According to r2SCANh, W2O5Br2 [C2/m] has a unit cell volume (18 atoms) of 342.7 Å³.